Within HSE06 + spin-orbit coupling, holes in TeO2 (C2/c) is found to have a Seebeck coefficient at 600 K (doping 1e+18 per cm³) of 612 μV/K, a Seebeck coefficient at 600 K (doping 1e+19 per cm³) of 415 μV/K, a Seebeck coefficient at 600 K (doping 1e+20 per cm³) of 225 μV/K and a Seebeck coefficient at 600 K (doping 1e+21 per cm³) of 82 μV/K.